crystal, space group, system, theory, remark, result
Hf₆Al₂N, "Fm-3m, no. 225", -, r2SCAN, -, average volume of hafnium atoms by Bader partitioning 18.4 Å^3; average volume of aluminum atoms by Bader partitioning 22.3 Å^3; average volume of nitrogen atoms by Bader partitioning 11.8 Å^3
PbCdF₄, "P4/mmm, no. 123", under an applied pressure of 10 GPa, HSE06+BSE, -, binding energy of the first direct exciton 0.553 eV; photon energy of the first optically allowed exciton resonance 4.722 eV; refractive index at 589 nm including excitonic effects 1.895
Na₃USn₂S₆, "C2/m, no. 12", -, r2SCAN, -, U spin moment magnitude (with SOC) 1.12 μB
α-tellurium dioxide, "P4₁2₁2, no. 92", conduction-band electrons, r2SCAN+SOC, -, 300 K Seebeck coefficient when doped to 1e+18 carriers per cubic centimeter -658 μV/K; 300 K Seebeck coefficient when doped to 1e+19 carriers per cubic centimeter -460 μV/K; 300 K Seebeck coefficient when doped to 1e+20 carriers per cubic centimeter -264 μV/K; 300 K Seebeck coefficient when doped to 1e+21 carriers per cubic centimeter -95 μV/K
K₅AuAs₂, "P6₃/mmc, no. 194", hole transport, r2SCAN+SOC, "The undoped crystal's own electrons and holes change the coefficient by 10 μV/K or more up to 10¹⁸ per cm³ at 600 K and up to 10¹⁹ at 900 K, and the second set's often at heavier doping and lower temperature too. Those values, of which some even have their sign reversed, hang on the gap, and on giving electrons and holes the same relaxation time. r2SCAN usually makes a gap too narrow. HSE06 gives these bands a gap of 1.00 eV", 600 K Seebeck coefficient when doped to 1e+18 carriers per cubic centimeter 554 μV/K; 600 K Seebeck coefficient when doped to 1e+19 carriers per cubic centimeter 581 μV/K; 600 K Seebeck coefficient when doped to 1e+20 carriers per cubic centimeter 385 μV/K; 600 K Seebeck coefficient when doped to 1e+21 carriers per cubic centimeter 182 μV/K
Hf2VAuN, P4/mmm, -, r2SCAN, -, mean atoms-in-molecules (AIM) charge on Hf 1.69 e; mean atoms-in-molecules (AIM) charge on V 0.94 e; mean atoms-in-molecules (AIM) charge on Au -2.30 e; mean atoms-in-molecules (AIM) charge on N -2.03 e
GdRu₂B₂(111) slab, "Fddd, no. 70", -, r2SCAN, -, γ_surf 1.88 J/m^2
C₈H₈O₂, "P-1, no. 2", -, r2SCAN+rVV10, -, average volume of carbon atoms by Bader partitioning 9.7 Å^3; average volume of hydrogen atoms by Bader partitioning 6.1 Å^3; average volume of oxygen atoms by Bader partitioning 16.4 Å^3
In2GaVO6, R3, -, r2SCAN+U, -, asymptotic Curie temperature -6.5 K
white tin (tin), -, -, r2SCAN, -, mean on-site interatomic force constant (IFC) for Sn 57 N/m
C₃₀H₃₈S₁₂, "P-1, no. 2", -, r2SCAN+rVV10, -, electron effective mass 2.70 m_e
K₂PdBrCl₃, "Amm2, no. 38", -, r2SCAN+rVV10, -, max. phonon frequency 335 cm-1; highest Γ-point LO phonon wavenumber 335 cm-1; ⟨ωph⟩ 143 cm-1; first-moment Debye temperature 274 K; widest gap in the phonon density of states 60 cm-1; zero-point energy correction 26.6 meV/atom
Tl2Te, P-3m1, -, HSE06+D3, -, calculated minimum direct energy gap 0.96 eV; mass density 8.94 g/cm^3
CdVO₃, "Pnma, no. 62", -, r2SCAN+U, -, mass density 5.22 g/cm^3; energy relative to the most stable decomposition products -13 meV/atom
Cu(HSeO₃)₂ (copper(II) hydrogen selenite), "P2₁/c, no. 14", -, r2SCAN+rVV10, -, max. phonon frequency 3096 cm-1; highest Γ-point LO phonon wavenumber 3096 cm-1; ⟨ωph⟩ 590 cm-1; first-moment Debye temperature 1132 K; widest gap in the phonon density of states 1713 cm-1; zero-point energy correction 109.8 meV/atom
Cu₈GaAl₂, "C2/m, no. 12", -, r2SCAN, -, intensity reflection coefficient at 450 nm 56 %; intensity reflection coefficient at 550 nm 56 %; intensity reflection coefficient at 633 nm 68 %; intensity reflection coefficient at 650 nm 72 %
Mn₅Cr₃O₁₆, "Cm, no. 8", -, r2SCAN+U, -, E_above_hull 77 meV/atom; mass density 4.65 g/cm^3
C₄H₇I₂NS₂, "Cc, no. 9", +1.6% [010] uniaxial strain, LDA, -, calculated minimum direct band gap 2.185 eV
Cd₄As₂I₃, "Pa-3, no. 205", -, revPBE+D3, -, formation enthalpy -0.29 eV atom⁻¹
Hf₄Al₁₁Si, "Pmmm, no. 47", -, r2SCAN, -, average volume of hafnium atoms by Bader partitioning 16.6 Å^3; average volume of aluminum atoms by Bader partitioning 16.2 Å^3; average volume of silicon atoms by Bader partitioning 22.2 Å^3
amorphous Si₀.₃₅Zr₀.₁₅Te₀.₅O₂, -, -, r2SCAN+rVV10, a learned potential made the glass, mean Born effective charge of oxygen -2.03 e; mean Born effective charge of silicon 3.64 e; mean Born effective charge of tellurium 4.04 e; mean Born effective charge of zirconium 5.16 e
AgBO2, I-42d, -, r2SCAN+SOC, -, intrinsic Seebeck coefficient along the a axis at 900 K -782 μV/K; thermoelectric power of the undoped crystal parallel to the c axis at 900 K -751 μV/K
CuHf₂As₃, "P-4m2, no. 115", -, HSE06, -, calculated electronic band gap 0.00 eV
Li₃CeSb₂, "P-3m1, no. 164", -, r2SCAN, -, NN Li–Sb separation 2.77 Å; dNN(Li–Li) 2.87 Å; NN Ce–Sb separation 3.27 Å